First-principles data

compound & space group & system & theory & zero-phonon energy for electron capture at a centre of charge +1 [eV] & dFC (electron capture, initial charge state +1) [eV] & mean phonon energy of the q → q − 1 electron-capture transition with q = +1 [meV] & lower bound on the electron–phonon coupling strength (Huang–Rhys S) for electron capture at defect charge +1 & classical NMP barrier (e⁻ capture, initial charge state +1) [eV] & photoluminescence peak energy for radiative recombination of a conduction-band electron with the defect in charge state +1 [eV] \\
\hline
Cd3Mg2S4Te & I-4m2 & iron-for-magnesium substitution & r2SCAN+rVV10 with HSE06 band edges & 1.48 & 0.33 & 34 & 9.6 & 1.02 & 1.16 \\